When body-centered cubic W is calculated with PBE, the linear CTE α_avg (300 K) is 4.678 ×10⁻⁶ K⁻¹, the Grüneisen parameter at 300 K is 1.731, the isobaric heat capacity C_p at T = 300 K is 24.25 J/(mol K) and the S at 298.15 K is 33.60 J/(mol K). In the lab, it shows a linear thermal expansion coefficient of 4.6 10⁻⁶/K (bcc, 300 K), a Grüneisen parameter of 1.6, a heat capacity of 23.9 J/(mol K) (298 K) and a standard entropy of 33.5 J/(mol K) (bcc, 298 K).
When Ta4As3P in C2, monoclinic is calculated with PBEsol, the linear CTE α_avg (300 K) is 5.741 ×10⁻⁶ K⁻¹, the Grüneisen parameter at 300 K is 1.488, the isobaric heat capacity C_p at T = 300 K is 183.76 J/(mol K) and the S at 298.15 K is 230.64 J/(mol K).
When CuAu-ordered InGaSb2 in P-4m2, tetragonal is calculated with PET-OMAD-S (machine-learned potential), the linear CTE α_avg (300 K) is 3.221 ×10⁻⁶ K⁻¹, the Grüneisen parameter at 300 K is 0.332, the isobaric heat capacity C_p at T = 300 K is 96.20 J/(mol K) and the S at 298.15 K is 167.36 J/(mol K).
We ran PBEsol on Pb in Fm-3m and found that its linear CTE α_avg (300 K) is 23.16 ×10⁻⁶ K⁻¹, its Grüneisen parameter at 300 K is 2.358, its isobaric heat capacity C_p at T = 300 K is 26.41 J/(mol K) and its S at 298.15 K is 62.51 J/(mol K). Experiment gives it a linear thermal expansion coefficient of 29 10⁻⁶/K (at STP), a Grüneisen parameter of 2.73 (fcc), a heat capacity of 26.9 J/(mol K) (face-centered cubic) and a standard entropy of 64.81 J/(mol K) (298.15 K).